Calculated properties

crystal; symmetry; case; functional; result
rhombohedral Al4N5Sc; R3m; temperature: 300, grain: 20, mass of: Sc, mass: 69.7; Boltzmann equation in r²SCAN, with Sc's mass set to 69.7; "Tr(κ_ph)/3 at T = 300 K from the phonon Boltzmann equation at the r2SCAN level, with one atomic species assigned a different mass 88.03 W/mK; largest principal value of the r2SCAN BTE lattice thermal conductivity tensor at 300 K with the mass of one element artificially altered 120.44 W/mK; κ_lat along the lowest-conductivity axis (T = 300 K, BTE, r²SCAN, mass of one atomic species changed) 23.21 W/mK; lattice thermal conductivity anisotropy κ_max/κ_min at 300 K with one element's mass changed (BTE, r2SCAN) 5.19; r2SCAN BTE isotope-pure κ_ph at T = 300 K, averaged over directions, with one element assigned a different mass 88.10 W/mK; mean relative phonon linewidth at 300 K (BTE, r2SCAN, one element's mass changed) 0.30 %"
ZrSn3Se8; P-3m1; +2.25% shear strain between [11-20] and [0001]; r²SCAN+D3(BJ); "elastic strain energy 0.381 meV per atom; τ_shear 0.204 GPa"
monoclinic Cl6CrCuNa; C2; -; r²SCAN+U shifted to the HSE06 gap; "calculated excess of the optical onset over the energy gap 0.44 eV; direct absorption edge (α = 10 μm⁻¹) 3.80 eV; absorption coefficient at 589 nm from direct transitions 0.00 per μm; limiting efficiency of a 0.5-micrometre-thick solar cell based on the direct absorption spectrum 4.2 %"
Hf2NbAl; Cmcm; -; r²SCAN; "near-Fermi-level density of states (DOS, window half-width ≈ 0.2 eV) 0.748 states/eV per atom; Hill-averaged shear modulus G_H 50.92 GPa; Young's modulus (Voigt–Reuss–Hill average) 134.7 GPa; Poisson's ratio (Voigt–Reuss–Hill average) 0.323; longitudinal wave velocity of the polycrystalline aggregate 4.353 km s⁻¹; polycrystalline transverse sound velocity 2.228 km s⁻¹"
rhombohedral GaO6ScY2; R-3; -; LDA+U; average electron effective mass 0.82 m0
monoclinic Cu2HgSSiTe3; Cm; calculated at 300 K; r²SCAN+rVV10; "phonon thermal conductivity 1.2 W/mK; lattice thermal conductivity κ_pure of isotopically pure material 1.2 W/mK; κ_lat (grain size 100 nm) 0.85 W/mK; lattice thermal diffusivity (D_lat) 0.79 mm²/s; constant-volume heat capacity 1.54 MJ/(m³ K); heat-capacity-weighted anharmonic linewidth (% of frequency) 3.7"
monoclinic GaAlO3; C2/m; Al vacancy; r²SCAN with HSE06 band edges; emission linewidth at 300 K for electron capture by the -2 charge state 0.71 eV
Ca2Pd3Al9; C2/c; -; r²SCAN; "⟨V_Bader⟩(Ca) 13.2 Å^3; ⟨V_Bader⟩(Pd) 32.7 Å^3; ⟨V_Bader⟩(Al) 12.8 Å^3"